Calculated properties

amorphous Hf19.8Y17.5O56.4N6.3 / r2SCAN+rVV10 (remark: a learned potential made the glass) / mass per unit volume 7.50 g/cc
orthorhombic Co6HfTiNbSi6 in Fmm2, #42 / PBEsol / mean density of states in a window of roughly ±0.4 eV centred on E_F 0.579 states/eV per atom
monoclinic Y3Cu2Au4 in C2/m, #12 / r2SCAN / resistivity × MFP, worst axis 21.0 ×10⁻¹⁶ Ω m²
Co3Ru in P-6m2 / PBEsol / V/N 11.2 Å^3/atom